BaCaCu2AsP in C2/m, #12 was studied in GGA-PBEsol, where its formation enthalpy equals -0.82 eV per atom.

BaMgSi in P4/nmm was studied in r²SCAN, where its formation enthalpy equals -0.48 eV per atom.

Within rSCAN, TaIr7 in Fm-3m, #225 (remark: doubtful: it includes the strain energy of another functional's geometry) is found to have a formation enthalpy of -0.31 eV per atom.

Within PET-OMAD-S (machine-learned potential), Zn2PbSiN4 in Pm is found to have a formation enthalpy of -0.08 eV per atom.

Within r2SCAN+rVV10, BaHgUBr6 in P-31c, #163 is found to have a formation enthalpy of -1.62 eV per atom.

Zr6Ta2WTc7C8 in Pmm2, #25 was studied in r²SCAN, where its formation enthalpy equals -0.60 eV per atom.

Pd6In2Sb in P-62m, #189 was studied in r²SCAN, where its formation enthalpy equals -0.49 eV per atom.

Within r²SCAN, a random alloy of CaRu0.75Rh0.25O3 in Pnma, #62 is found to have a formation enthalpy of -2.05 eV per atom.

KTlCdHfS4 in I222, #23 was studied in GGA-PBEsol, where its formation enthalpy equals -1.00 eV per atom.

Te2BiAsCl2 in Cm, #8 was studied in LDA (remark: doubtful: it includes the strain energy of another functional's geometry), where its formation enthalpy equals -0.55 eV per atom.

Within r²SCAN, Y2Ni3RuGe4 in P-4m2, #115 is found to have a formation enthalpy of -0.71 eV per atom.

SrEuCu2As2 in P-3m1, #164 was studied in GGA-PBEsol, where its formation enthalpy equals -0.85 eV per atom.

Within r2SCAN+rVV10, CrSCl in Pmmn is found to have a formation enthalpy of -1.30 eV per atom.

A sheet of In3Ga3Se4Te2 was studied in rSCAN (remark: doubtful: it includes the strain energy of another functional's geometry), where its formation enthalpy equals -0.57 eV per atom.

CaY2In3 in P4/mmm, #123 was studied in r²SCAN, where its formation enthalpy equals -0.59 eV per atom.

Within r2SCAN+SOC, Hf4NbC5 in I4/m (remark: doubtful: it includes the strain energy of another functional's geometry) is found to have a formation enthalpy of -1.07 eV per atom.